Simulation summary

YPS4 in C2/m by r2SCAN+rVV10 → hole mass mh at 2 degrees from [101] 1.0 m0, hole effective mass along the b axis 2.8 m0, hole band mass in a direction inclined at 24° to [001] 6.2 m0
Al₂LiSc₃ in P4/mmm by HISS → lowest q = 0 optical phonon frequency ν_opt (minus sign if imaginary) 120.3 cm⁻¹
BaGaMg₂Ni in P4/mmm by DFT-r2SCAN → absorption cross section per unit volume of a small sphere in water from 400 to 700 nm 13 μm²/μm³, absorption cross section per unit volume of a small sphere in water from 700 to 1350 nm 5.5 μm²/μm³
INU in P4/nmm by r2SCAN+rVV10 → absolute value of eQV_zz/h at the iodine nucleus 38.4 MHz, highest ν_NQR(I) 11.5 MHz
CaO₄Y₂ in Cmcm, self-trapped hole (STH) by DFT-r2SCAN → EST 0.55 eV, trap level above the valence band edge 1.74 eV, strain energy of the distorted lattice 1.19 eV
Hf0.625Zr0.375O2 in Pbca, random alloy by DFT-HSE06 → calculated band gap with SOC 5.63 eV, calculated smallest direct band-gap energy Eg,dir 5.84 eV, calculated band gap bowing parameter 0.45 eV
CaO₈P₂Ti in C2/m by DFT-r2SCAN → bulk elastic modulus 81 GPa
Pd3TiSe4 in P-43m by r2SCAN+rVV10 → Pd 4d PDOS at EF (states/eV/Pd atom) 0.63, Ti 3d PDOS at EF (states/eV/Ti atom) 0.42, Se 4p PDOS at EF (states/eV/Se atom) 0.58
plutonium tetrachloride (PuCl₄) in P2/c by r2SCAN+rVV10 → Pu–Cl nearest-neighbor distance 2.47 Å
Cl₇Mg₂Tl₃ in Cmmm by r2SCAN+rVV10 → electron band mass 0.68 m0
Au₂LaPdZn₂ in Cmmm by DFT-r2SCAN → ⟨q_Bader⟩(La) 1.64 e, ⟨q_Bader⟩(Pd) -0.55 e, ⟨q_Bader⟩(Au) -0.80 e, ⟨q_Bader⟩(Zn) 0.25 e
In4P2AsSb in P3m1 by GFN1-xTB (tight binding) → V/N 29 Å^3/atom
CrHf₄N₆Nb in Amm2 by DFT-r2SCAN → θD from the mean sound velocity 514.9 K
AuBLa₂Pd₆ in C2/m by DFT-r2SCAN → La 5d PDOS at EF (states/eV/La atom) 0.36, La 4f PDOS at EF (states/eV/La atom) 0.042, Pd 4d PDOS at EF (states/eV/Pd atom) 0.096, Au 5d PDOS at EF (states/eV/Au atom) 0.064, B 2p PDOS at EF (states/eV/B atom) 0.33
Ga₂S₂Te₂Zn in C2 by r2SCAN+rVV10 → electron effective mass mn* (density of states) 0.26 m0, electron effective density of states (Nc) at 300 K 3.3e+18 cm^-3, energy distance from the lowest conduction band to the next 1.13 eV, effective mass of holes 0.38 m0, mh* (DOS) 1.3 m0, effective density of states in the valence band at 300 K 3.9e+19 cm^-3
Ag₉CaLa₂ in R3̄m by DFT-r2SCAN → minimum Ag–Ag interatomic distance 2.82 Å, Ca–Ag nearest-neighbor distance 3.28 Å, La–Ag nearest-neighbor distance 3.32 Å
indium monosulfide (InS) in R3̄m by DFT-r2SCAN → formation energy -0.6 eV per atom [experiment: InS (Pnnm): formation enthalpy -33 kcal/mol (298 K)]
Cl₄Sb₄Se₃Te in P3m1, at the lattice parameters of Sb₄TeSe₃Br₄ by r2SCAN+D3(BJ) → hole eff. mass (directional harmonic avg.) 1.113 m0
LaSc₂Zr in P4/mmm by DFT-r2SCAN → L* 83, redness (a*) 1, colour coordinate b* 3, C*ab 3
a-HfSiO₄ covered by crystalline HfTiN₂, with 2 interfacial O atoms per nm² by r2SCAN with HSE06 band edges (remark: a learned potential made the glass; doubtful) → ΦBp 4.321 eV
AuZn₂ in I4/mmm by DFT-r2SCAN → calculated band gap with SOC 0.00 eV
defect chalcopyrite mercury indium selenide by HSE06+SOC → Seebeck tensor component Saa at 900 K without doping -550 uV/K, Sc (undoped, 900 K) -509 uV/K
NiRuSb₂Zr₂ in I4̄2d by r2SCAN+SOC → valence-band spin-splitting energy 0.00 meV, valence-band spin-splitting coefficient α 0.06 eV Å, conduction-electron spin splitting 0.00 meV
PZT 25/75 (Pb₄ZrTi₃O₁₂) in I4mm, substitutional N impurity at the O site (N_O), position 8d, fractional coordinates 0.25, 0, 0.82, growth limit with the lowest E_form for this defect by r2SCAN with HSE06 band edges → defect formation energy E^f for a mid-gap Fermi level 2.52 eV